DFT results

alpha-TeO2
functional: rev-vdW-DF2
formation energy: -1.11 eV/atom
observed: formation enthalpy -322.6 kJ/mol (298 K)

Mo5B6 (Cmmm), (131) surface
functional: DFT-r2SCAN
surface energy: 2.27 J/m2